First-principles data

Calculations on ZrVCr4 (space group F-43m) with WC (remark: doubtful: it includes the strain energy of another functional's geometry) yield an alloy formation enthalpy from the Fd-3m parent compounds ZrCr2 and VCr2 of 21.5 meV atom⁻¹.